DFT results

With DFT (r2SCAN), we obtain for Mg2Ca (space group Fd-3m) an elastic stiffness C11 of 53.3 GPa, an elastic stiffness C12 of 20.8 GPa and an elastic stiffness C44 of 28.7 GPa. Calculations on Sr11Sb10 (space group I4/mmm) with r2SCAN+rVV10 yield a formation enthalpy of -1.2 eV per atom. Calculations on Y6C3Cl5 (space group C2/m) with DFT (r2SCAN) yield an ε″ (interband, 3 eV) of 2.9 and an ε″ (interband, 5 eV) of 4.1. Calculations on Ba3As2Bi (space group P-62m) with PET-OMat-S+D3(BJ) (machine-learned potential) yield an atomic volume of 39 Å3/atom.